Simulation summary

When triclinic C14H20CoN10O8 [P-1] is calculated with r²SCAN+rVV10, the energy above hull (E_hull) is 127 meV/atom, the atomisation energy per atom is 4.79 eV atom⁻¹ and the crystallographic density Dx is 1.84 g/cm3.